First-principles data

At the DFT-HSE06 level, a random solid solution of CuAlS₁.₅Se₀.₅ in I4̄2d shows an energy gap to the conduction band edge at the zone-boundary point k = (0, 0, 1) of 3.14 eV.